With r²SCAN, we obtain for CrB-type niobium monoboride (space group Cmcm, orthorhombic) (remark: without LO-TO splitting) a highest phonon wavenumber at q = 0 (without LO–TO splitting) of 603 cm-1.